Within HSE06 hybrid DFT, Na2O2 [Immm, no. 71] is found to have a theoretical lowest direct bandgap of 4.25 eV. Within HSE06 hybrid DFT, PdGeI6 [R-3, no. 148] is found to have a theoretical lowest direct bandgap of 0.69 eV. Within HSE06 hybrid DFT, TlRhZrS4 [C2/c] is found to have a theoretical lowest direct bandgap of 1.50 eV. Within HSE06 hybrid DFT, AgCa2YS4 [I4/mmm, no. 139] is found to have a theoretical lowest direct bandgap of 3.55 eV and a density ρ of 3.75 g cm⁻³. Rb7Au3W2O8 [Cm, no. 8] was studied in HSE06 hybrid DFT, where its theoretical lowest direct bandgap equals 3.37 eV. BeAuScS3 [P-3m1] was studied in HSE06 hybrid DFT, where its theoretical lowest direct bandgap equals 2.48 eV. Within HSE06 hybrid DFT, BeCO3 [Ama2, no. 40] is found to have a theoretical lowest direct bandgap of 8.06 eV, a density ρ of 2.21 g cm⁻³ and a decomposition energy (negative if stable) of 12 meV/atom. Within HSE06 hybrid DFT, Mg2SnO4 [R3m] is found to have a theoretical lowest direct bandgap of 2.74 eV. Experiment gives BaTiO3 (P4mm) a smallest direct gap of 3.05 eV (298 K, optical absorption). BaTiO3 [I-43m, no. 217] was studied in HSE06 hybrid DFT, where its theoretical lowest direct bandgap equals 3.71 eV. Within HSE06 hybrid DFT, YAl3C3 [P63/mmc] is found to have a theoretical lowest direct bandgap of 1.71 eV. Within HSEsol, Ba2Al6Se11 [P1, no. 1] is found to have a theoretical lowest direct bandgap of 3.19 eV, a density ρ of 4.33 g cm⁻³ and a decomposition energy (negative if stable) of 54 meV/atom. Within HSE06 hybrid DFT, IrSb2 [P21/c, no. 14] is found to have a theoretical lowest direct bandgap of 1.08 eV. BeP2O6 [P6222] was studied in HSE06 hybrid DFT, where its theoretical lowest direct bandgap equals 8.07 eV. AgGeIO6 [P312, no. 149] was studied in r2SCAN meta-GGA, where its theoretical lowest direct bandgap equals 1.26 eV. Cu2BeI4 [I-42m, no. 121] was studied in HSE06 hybrid DFT, where its theoretical lowest direct bandgap equals 3.78 eV. Within HSE06 hybrid DFT, NaLi3(NH2)4 [I-4, no. 82] is found to have a theoretical lowest direct bandgap of 4.26 eV, a density ρ of 1.23 g cm⁻³ and a decomposition energy (negative if stable) of -1 meV/atom.